Computed values

Within r2SCAN+U, TiFe2O5 [C2/c] (T = 600 K) is found to have a κL along a in a single 100 nm grain of 2.4 W/m·K, a phonon thermal conductivity in the b direction inside one 100 nm grain of 2.7 W/m·K and a lattice contribution to the thermal conductivity along c within one grain of size 100 nm of 2.8 W/m·K. TiIn2CaO6 [R3] (T = 300 K) was studied in r2SCAN, where its κL along a in a single 100 nm grain equals 4.3 W/m·K, its phonon thermal conductivity in the b direction inside one 100 nm grain equals 4.3 W/m·K and its lattice contribution to the thermal conductivity along c within one grain of size 100 nm equals 4.1 W/m·K. Within r2SCAN, PdLa2O4 [P4/ncc] (T = 300 K) is found to have a κL along a in a single 100 nm grain of 4.0 W/m·K, a phonon thermal conductivity in the b direction inside one 100 nm grain of 4.0 W/m·K and a lattice contribution to the thermal conductivity along c within one grain of size 100 nm of 4.5 W/m·K. PtLa2O4 [Cmce] (T = 300 K) was studied in r2SCAN, where its κL along a in a single 100 nm grain equals 2.5 W/m·K, its phonon thermal conductivity in the b direction inside one 100 nm grain equals 7.0 W/m·K and its lattice contribution to the thermal conductivity along c within one grain of size 100 nm equals 7.6 W/m·K. Within r2SCAN+rVV10, tetragonal BiOBr (T = 300 K) is found to have a κL along a in a single 100 nm grain of 3.9 W/m·K, a phonon thermal conductivity in the b direction inside one 100 nm grain of 3.9 W/m·K and a lattice contribution to the thermal conductivity along c within one grain of size 100 nm of 0.71 W/m·K. Ba2GeO4 [P2_1/c] (T = 300 K) was studied in r2SCAN, where its κL along a in a single 100 nm grain equals 0.80 W/m·K, its phonon thermal conductivity in the b direction inside one 100 nm grain equals 1.1 W/m·K and its lattice contribution to the thermal conductivity along c within one grain of size 100 nm equals 0.75 W/m·K. Within r2SCAN+U, NiPdF6 [R-3] (at 600 K) is found to have a κL along a in a single 100 nm grain of 4.2 W/m·K, a phonon thermal conductivity in the b direction inside one 100 nm grain of 4.2 W/m·K and a lattice contribution to the thermal conductivity along c within one grain of size 100 nm of 5.9 W/m·K. V4CrFeO12 [C2] (T = 600 K) was studied in r2SCAN+U, where its κL along a in a single 100 nm grain equals 1.5 W/m·K, its phonon thermal conductivity in the b direction inside one 100 nm grain equals 1.9 W/m·K and its lattice contribution to the thermal conductivity along c within one grain of size 100 nm equals 2.3 W/m·K. Within r2SCAN, MnCa6N5 [P6_3/mcm] (T = 600 K) is found to have a κL along a in a single 100 nm grain of 2.2 W/m·K, a phonon thermal conductivity in the b direction inside one 100 nm grain of 2.2 W/m·K and a lattice contribution to the thermal conductivity along c within one grain of size 100 nm of 2.3 W/m·K. Within r2SCAN, ZnCa2PN [P2_1/m] (T = 600 K) is found to have a κL along a in a single 100 nm grain of 2.0 W/m·K, a phonon thermal conductivity in the b direction inside one 100 nm grain of 2.7 W/m·K and a lattice contribution to the thermal conductivity along c within one grain of size 100 nm of 1.4 W/m·K. Within r2SCAN, Ga2Se2S [Cc] (T = 300 K) is found to have a κL along a in a single 100 nm grain of 2.1 W/m·K, a phonon thermal conductivity in the b direction inside one 100 nm grain of 1.8 W/m·K and a lattice contribution to the thermal conductivity along c within one grain of size 100 nm of 3.0 W/m·K. Within r2SCAN+rVV10, GaCdSbSe [R3m] (T = 300 K) is found to have a κL along a in a single 100 nm grain of 4.7 W/m·K, a phonon thermal conductivity in the b direction inside one 100 nm grain of 4.7 W/m·K and a lattice contribution to the thermal conductivity along c within one grain of size 100 nm of 3.5 W/m·K. Within r2SCAN, In2Ba2O5 [C2/m] (T = 300 K) is found to have a κL along a in a single 100 nm grain of 2.1 W/m·K, a phonon thermal conductivity in the b direction inside one 100 nm grain of 2.8 W/m·K and a lattice contribution to the thermal conductivity along c within one grain of size 100 nm of 2.0 W/m·K. Within r2SCAN, Ba3P6O6N8 [P-3] (at 300 K) is found to have a κL along a in a single 100 nm grain of 3.7 W/m·K, a phonon thermal conductivity in the b direction inside one 100 nm grain of 3.7 W/m·K and a lattice contribution to the thermal conductivity along c within one grain of size 100 nm of 1.8 W/m·K. CrCa2SbO6 [P2_1/m] (T = 300 K) was studied in r2SCAN+U, where its κL along a in a single 100 nm grain equals 4.3 W/m·K, its phonon thermal conductivity in the b direction inside one 100 nm grain equals 5.6 W/m·K and its lattice contribution to the thermal conductivity along c within one grain of size 100 nm equals 4.5 W/m·K.